| compound | symmetry | system | experiment | method | remark | result |
|---|---|---|---|---|---|---|
| HfNb2WN4 | Pmm2 | - | - | r2SCAN meta-GGA | - | lattice constant a 2.964 Å; lattice constant b 5.647 Å; lattice constant c 5.123 Å; density 11.70 g/cm³; mean distance to the nearest neighbour 2.182 Å |
| Ba₂TaN₃ | C2/c | (001)-oriented surface, film thickness 19.7 Å | - | HSE12s | - | surface electron affinity 1.29 eV |
| Ti₂AlB₂ | Cmmm | - | - | r2SCAN meta-GGA | - | permittivity at 633 nm (ε1) 4.6; permittivity at 633 nm (ε2) 17 |
| V₈Al₃ | C2/m | - | - | r2SCAN meta-GGA | - | calculated band gap 0.00 eV |
| LiBaZr₂F₁₁ | I4/m | hole transport | - | r2SCAN with spin–orbit coupling | The holes are so heavy that they may hop rather than move in bands, which the calculation assumes | highest power factor over relaxation time (300 K) 5.2 ×10¹⁰ W/(m K² s); highest power factor over relaxation time (600 K) 4.5 ×10¹⁰ W/(m K² s); highest power factor over relaxation time (900 K) 4.2 ×10¹⁰ W/(m K² s) |
| Sc3GaO6 | Cmc21 | - | - | r2SCAN meta-GGA | signs depend on the cell's orientation | Pockels coefficient (r33) 2.85 pm/V; Pockels coefficient (r23) -0.97 pm/V; Pockels coefficient (r13) -0.86 pm/V; Pockels coefficient (r51) -0.83 pm/V; Pockels coefficient (r42) -0.56 pm/V |
| BaCa₂MgPt | P4/mmm | - | - | r2SCAN meta-GGA | - | log moment slope with log volume 0.26; hydrostatic bulk modulus 32.3 GPa |
| Ba2FeO4 | P21/c | - | - | r2SCAN+U | - | largest spin moment within a sphere 3.01 μB; best other order less best altermagnet -8.9 meV per magnetic atom |
| Ag₂HgGeTe₃Se | Cm | - | - | HSE06 hybrid DFT | - | calculated band gap 0.52 eV |
| Fr₂MnFe(CN)₆ | Fm-3m | - | - | r2SCAN shifted to the HSE06 gap | - | onset of direct absorption at 10 per μm 5.38 eV; direct absorption at 589 nm 0.00 per μm; efficiency of an ideal solar cell 0.5 μm thick by direct absorption 0.0 % |
| ordered TlI₀.₅Cl₀.₅ | Pm | - | - | rVV10 | - | volume 35.8 Å³ per atom |
| Ti₄Nb₅In₂ | C2/m | - | - | r2SCAN meta-GGA | - | shear modulus 43.7 GPa; Young's modulus 118 GPa; Poisson ratio 0.35; density 7.35 g/cm³; hydrostatic bulk modulus 133 GPa; universal anisotropy index 1.3 |
| Mo₂Cu₃Ni | P-6m2 | - | - | PET-OMat-S (machine-learned potential) | - | lowest optical phonon at the zone centre (negative if imaginary) 59.91 cm⁻¹ |
| Rb₃Ba₄AgHf₂Zr₂Nb₄O₂₄ | Cmm2 | - | - | r2SCAN meta-GGA | - | lattice thermal conductivity along a at 300 K by the Boltzmann equation in r2SCAN 2.68 W/(m K); lattice thermal conductivity along b at 300 K by the Boltzmann equation in r2SCAN 2.66 W/(m K); lattice thermal conductivity along c at 300 K by the Boltzmann equation in r2SCAN 3.01 W/(m K); free path beyond which half of the heat is carried at 300 K by the Boltzmann equation in r2SCAN 4.3 nm; mean lattice thermal conductivity with one isotope of each element at 300 K by the Boltzmann equation in r2SCAN 2.79 W/(m K); share of the heat-carrying phonons' scattering that is by four-phonon collisions at 300 K by the Boltzmann equation in r2SCAN 14.8 % |
| half-Heusler ScNiSb | - | electron carriers | - | r2SCAN with spin–orbit coupling | The undoped crystal's own electrons and holes change the coefficient by 10 μV/K or more up to 10¹⁸ per cm³ at 300 K, up to 10¹⁹ at 600 K and up to 10²⁰ at 900 K, and the second set's often at heavier doping and lower temperature too. Those values, of which some even have their sign reversed, hang on the gap, and on giving electrons and holes the same relaxation time. HSE06 gives these bands a gap of 0.35 eV | Seebeck coefficient at 600 K (doping 1e+18 per cm³) 17 μV/K; Seebeck coefficient at 600 K (doping 1e+19 per cm³) -228 μV/K; Seebeck coefficient at 600 K (doping 1e+20 per cm³) -295 μV/K; Seebeck coefficient at 600 K (doping 1e+21 per cm³) -120 μV/K |
| monoclinic InGa₃N₄ (010) [wurtzite (11-20)] with an orthorhombic AlGaN₂ (100) [wurtzite (11-20)] overlayer | - | - | - | r2SCAN+rVV10 | - | work of separation 4.24 J/m²; shortest distance across 1.87 Å; interface dipole -0.117 eV |
| Sr₂LaSbO₆ | P2₁/c | electron carriers | - | HSE06 with spin–orbit coupling | - | Seebeck coefficient at 300 K (doping 1e+18 per cm³) -467 μV/K; Seebeck coefficient at 300 K (doping 1e+19 per cm³) -275 μV/K; Seebeck coefficient at 300 K (doping 1e+20 per cm³) -115 μV/K; Seebeck coefficient at 300 K (doping 1e+21 per cm³) -47 μV/K |
| Zn₂NiTa₂O₈ | C2/c | - | - | r2SCAN+U | - | sizes of spin moments (with spin-orbit coupling, Ni) 1.72 μB; net spin moment (with spin-orbit coupling) 2.00 μB per formula unit |
| VO(PO₄) | C2/m | - | - | r2SCAN+rVV10 | - | exfoliation energy 21.9 meV/Å²; exfoliation energy 60 meV/atom; exfoliation energy without relaxing the layer 28.1 meV/Å²; layer ionisation energy 8.05 eV |
| Pca21 ZrO2(100) on R-3m SnSb2Te4(0001) | - | - | - | r2SCAN+rVV10 with HSE06 band edges | - | valence offset (film less substrate) -3.12 eV; conduction offset (film less substrate) 2.16 eV |
| MoB₄ | Immm | - | - | r2SCAN meta-GGA | - | formation energy -0.17 eV per atom |
| Sb2S3 | P-1 | - | - | r2SCAN+rVV10 | - | elastic constant (C24) 0.3 GPa; elastic constant (C25) 1.6 GPa; elastic constant (C26) 1.5 GPa; elastic constant (C34) -3.0 GPa; elastic constant (C35) 0.0 GPa; elastic constant (C36) 2.4 GPa |
| PbSnTe₂ | P2₁/m | - | - | r2SCAN+rVV10 | - | calculated band gap 0.46 eV |
| Ta₅Si | Cmmm | - | Ta5Si (hexagonal): density = 12.86 g/cm³ (theoretical density) | r2SCAN meta-GGA | - | lattice constant a 4.442 Å; lattice constant b 13.34 Å; lattice constant c 3.483 Å; density 15.00 g/cm³; mean distance to the nearest neighbour 2.770 Å |